formula  symmetry  functional  result
hexagonal Pd2Ge  P6_3/mmc, hexagonal  r²SCAN  conventional cell volume (Z = 2) 89.75 Å³
rhombohedral Ni6In5Sn  R32, rhombohedral  PET-OMAD-S (machine-learned potential)  volume of the unit cell (hexagonal axes) 613.7 Å³; number of formula units Z 3
monoclinic LaMnPoO6  C2/c, monoclinic  r2SCAN+U  unit cell volume 516.2 Å³; number of atoms in the cell 36
cubic Ti3SiC  Pm-3m, cubic  DFT-LDA  cell volume V 66.84 Å³; number of formula units Z 1